Formula	Symmetry	Case	Theory	Remark	Result
Hf4IrPt3	Pmm2	-	r2SCAN	-	shear modulus 52.8 GPa; Young's modulus 145 GPa; transverse contraction ratio 0.37; D_calc 16.7 g cm⁻³; hydrostatic bulk modulus 187 GPa; elastic anisotropy (universal index) 2.6
monoclinic Ra₃In₂Bi₄ intermetallic	C2/m, #12	-	r2SCAN+rVV10	-	average QTAIM atomic volume of Ra 35.8 Å^3; average QTAIM atomic volume of In 29.8 Å^3; average QTAIM atomic volume of Bi 49.7 Å^3
MgHf2ZrN4	Imma	-	r2SCAN	-	imaginary part of the dielectric constant due to interband transitions at 0.5 eV 23; imaginary part of the dielectric constant due to interband transitions at 0.75 eV 5.6; imaginary part of the dielectric constant due to interband transitions at 1 eV 2.4; imaginary part of the dielectric constant due to interband transitions at 1.25 eV 3.9; imaginary part of the dielectric constant due to interband transitions at 1.5 eV 4.3; imaginary part of the dielectric constant due to interband transitions at 2 eV 2.6
Sn₀.₉₃₃Si₀.₀₆₇	Fd-3m, #227	random mixed crystal	r2SCAN	-	V/N 34 Å³/atom
AlB2-type tantalum diboride	-	-	r2SCAN, intrinsic part, bands filled at 300 K	-	r2SCAN spin Hall conductivity with spin polarization parallel to the spin current 304 ħ/e S/cm; spin Hall conductivity (r2SCAN) -556 ħ/e S/cm
monoclinic Ca₂ZnPN	P2₁/m, #11	at T = 600 K	r2SCAN	-	median mean free path Λ of thermal energy carriers 14 nm; median group velocity of heat-carrying phonons 3.2 km/s; median lifetime of the phonons responsible for heat conduction 4.4 ps
orthorhombic silicon monotelluride	Cmc2₁, #36	2D sheet, 1-layer slab	SevenNet-l3i5+D3(BJ) (machine-learned potential)	doubtful	energy of cleavage 0.3 J m⁻²
monoclinic V₃OF₁₁	P2₁, #4	-	r2SCAN+U+rVV10	-	D_calc 3.45 g cm⁻³